Computed values

Ag₂Sc₂TiS₆ (P3̄1m, No. 162) by DFT (r2SCAN) → mean onsite force constant of the silver atoms 27 N/m, mean onsite force constant of the scandium atoms 140 N/m, mean onsite force constant of the titanium atoms 113 N/m, mean onsite force constant of the sulfur atoms 115 N/m
amorphous 67HfO₂–23.1ZrO₂–9.9La₂O₃ (mol%) by r2SCAN+rVV10 (remark: a learned potential made the glass) → density 7.992 g/cm3, E-modulus 122.952 GPa, avg. CN of cations 6.549, mean bond distance 2.193 Å, E_form -3.723 eV/atom
cubic Cu₃TaSe₄(110)/cubic MgAl₂O₄(110) by r2SCAN+rVV10 → smallest cross-interface atomic separation 2.03 Å
Ge₅Si₃ (Pm, No. 6), (001) in-plane biaxial strain of +3.6% by MACE-MPA-0 (machine-learned potential) → lowest optical-branch frequency at the BZ center (negative for an imaginary mode) 78.67 cm⁻¹
Ti₄GaC₃ MAX phase by DFT (r2SCAN) → elastic shear modulus 149 GPa, E-modulus 353 GPa
Ca₄MgSn₃ (411) surface (I4/mcm, No. 140) by DFT (r2SCAN) → surface formation energy 0.75 J/m²
AgGa₃As₂Se₂ (P4̄m2, No. 115), (110) in-plane biaxial strain of -1.2% by PET-MAD-S 1.6+D3(BJ) (machine-learned potential) → lowest optical-branch frequency at the BZ center (negative for an imaginary mode) 32.86 cm⁻¹
Zr₄Nb₂C₃S₃ (C2/c, No. 15) by DFT (r2SCAN) → formation energy from the elements -1.35 eV/atom
hexagonal WS₂(0001)/tetragonal HfO₂(101) by r2SCAN+rVV10 → work of separation per unit area 0.36 J/m², smallest cross-interface atomic separation 2.97 Å, interfacial dipole energy -0.08 eV
AuAl (P2₁3, No. 198), using the PdAl cell parameters by SevenNet-l3i5 (machine-learned potential) → lowest optical-branch frequency at the BZ center (negative for an imaginary mode) 72.20 cm⁻¹
Ba₂Zr₂O₅ (P4/mmm, No. 123) by DFT (r2SCAN) → ρλ figure of merit along the worst transport axis 262 ×10⁻¹⁶ Ω m²
barium hexafluorogermanate (R3̄m, No. 166), fluorine monovacancy, growth conditions most conducive to defect formation by r2SCAN with HSE06 band edges → defect formation energy ΔHD,q (q = +1, EF = EV) -3.71 eV, defect formation energy ΔHD,q (q = 0, EF = EV) 1.66 eV, defect formation energy ΔHD,q (q = -1, EF = EV) 7.35 eV
NiPdP (P6̄2m, No. 189) by DFT (r2SCAN) → elastic shear modulus 27.6 GPa, E-modulus 78.8 GPa, Poisson's ratio ν 0.43, density 8.70 g/cm3, bulk modulus B 187 GPa, universal anisotropy index A^U 1.5
Gd₂Ta₂O₅N₂ (101) surface (I4₁22, No. 98) by DFT (r2SCAN) → surface formation energy 1.27 J/m²
Sc₁₀FeRu (P1̄, No. 2) by hybrid DFT (HSE06) → N(E) within ~0.4 eV of EF 0.761 states/eV per atom
HgGa₄As₄Se (112̄0) surface (R3m, No. 160), top layer HgGa₄As₄Se, then HgGa₄As₄Se, from the bulk band edges by r2SCAN+rVV10 → E_vac − E_CBM 4.59 eV
FeSbO2F2 (C2/c) by r2SCAN+U → density 5.17 g/cm3, energy above the convex hull of competing phases -3 meV/atom
MgCdTe₂ (110) surface (Pmn2₁, No. 31), 11.9 Å thick film by MS2 → E_vac − E_VBM 5.72 eV
Hf₅Ge₃P (P6₃/mcm, No. 193) by DFT (r2SCAN) → intensity reflection coefficient at 450 nm 48 %, intensity reflection coefficient at 550 nm 51 %, intensity reflection coefficient at 633 nm 50 %, intensity reflection coefficient at 650 nm 50 %
MgZr(BO3)2 (R-3), at 600 K by DFT (r2SCAN) → median MFP of heat-carrying phonons 12 nm, median heat-carrier speed 3.9 km/s, median heat-carrier lifetime 2.7 ps
Pd₅PtAg₆ (Immm, No. 71) by DFT (r2SCAN) → intensity reflection coefficient at 450 nm 50 %, intensity reflection coefficient at 550 nm 57 %, intensity reflection coefficient at 633 nm 61 %, intensity reflection coefficient at 650 nm 61 %
SrB2O4 (Cccm) by DFT (r2SCAN) → abs(CQ) for B 0.215 MHz, highest pure quadrupole resonance frequency of boron 0.112 MHz
Sr2Ni5Ge4 (Fmmm) by DFT (r2SCAN) → abs(CQ) for Ge 37.7 MHz, highest pure quadrupole resonance frequency of germanium 5.85 MHz
Ba₂SrFeN₃ (P6₁, No. 169) by DFT (r2SCAN) → net magnetization 0.00 μ_B/atom
Mn₂Ni₄GaSn (P4/mmm, No. 123) by DFT (r2SCAN) → calculated band-gap energy 0.00 eV
Zr3IrS (Cmcm) by DFT (r2SCAN) → bulk modulus K 140 GPa
Ca₆Sn₂NF (Fm3̄m, No. 225), holes by HSE06+SOC → Seebeck coefficient at 900 K and a carrier concentration of 1e+18 cm⁻³ 147 uV/K, Seebeck coefficient at 900 K and a carrier concentration of 1e+19 cm⁻³ 314 uV/K, Seebeck coefficient at 900 K and a carrier concentration of 1e+20 cm⁻³ 168 uV/K, Seebeck coefficient at 900 K and a carrier concentration of 1e+21 cm⁻³ 86 uV/K
Cu₄Zn₂Ga₃ (C2/m, No. 12) by DFT (r2SCAN) → Fermi-level DOS projected onto Cu 3d orbitals (per eV per Cu atom) 0.086, Fermi-level DOS projected onto Zn 3d orbitals (per eV per Zn atom) 0.010, Fermi-level DOS projected onto Ga 4s orbitals (per eV per Ga atom) 0.083, Fermi-level DOS projected onto Ga 4p orbitals (per eV per Ga atom) 0.35
amorphous 50.4Y₂O₃–29.5ZrO₂–15.5HfO₂–4.7Ta₂O₅ (mol%) by r2SCAN+rVV10 (remark: a learned potential made the glass) → density 5.89 g/cm3
InGaSn2 (P4/mmm) by DFT (r2SCAN) → single-crystal elastic constant C11 55.4 GPa, single-crystal elastic constant C12 45.4 GPa, single-crystal elastic constant C13 42.9 GPa, single-crystal elastic constant C33 55.8 GPa, single-crystal elastic constant C44 13.8 GPa, single-crystal elastic constant C66 4.8 GPa
silver plumbite (C2/c, No. 15), (010) in-plane biaxial strain of +2.4% by DFT (PBEsol) (remark: doubtful) → relative permittivity εr (electronic contribution, averaged over directions) 8.333, n_avg (long-wavelength limit, mean over directions) 2.887
GaAlTe₃ (Cc, No. 9), holes by r2SCAN+SOC (remark: The undoped crystal's own electrons and holes change the coefficient by 10 μV/K or more up to 10¹⁸ per cm³ at 900 K, and the second set's often at heavier doping and lower temperature too. Those values hang on the gap, and on giving electrons and holes the same relaxation time. r2SCAN usually makes a gap too narrow. HSE06 gives these bands a gap of 1.23 eV) → Seebeck coefficient at room temperature and a carrier concentration of 1e+18 cm⁻³ 426 uV/K, Seebeck coefficient at room temperature and a carrier concentration of 1e+19 cm⁻³ 238 uV/K, Seebeck coefficient at room temperature and a carrier concentration of 1e+20 cm⁻³ 101 uV/K, Seebeck coefficient at room temperature and a carrier concentration of 1e+21 cm⁻³ 42 uV/K